monoclinic AlAsSe₄ (C2/c, monoclinic)
functional: r²SCAN+rVV10
incompressibility: 14 GPa

CoNi2CuAl4 (R-3m)
functional: r2SCAN meta-GGA
incompressibility: 163 GPa

orthorhombic La₂Mg₄NiPd (Amm2, orthorhombic)
functional: r2SCAN meta-GGA
incompressibility: 55 GPa

Sr2Ag4Zn5 (Fmmm)
functional: r2SCAN meta-GGA
incompressibility: 60 GPa

tetragonal Co₃Rh₅ (P4/mmm, tetragonal)
functional: MACE-MPA-0 (machine-learned potential)
incompressibility: 234 GPa

monoclinic CoAu₂F₈ (P2₁/c, monoclinic)
functional: r²SCAN+U
incompressibility: 27 GPa

monoclinic Au₅Zn₂Al₂ (C2/m, monoclinic)
functional: r2SCAN meta-GGA
incompressibility: 120 GPa